## CsH2ClF8 (P-1)
r²SCAN results
electron band mass: 7.10 m₀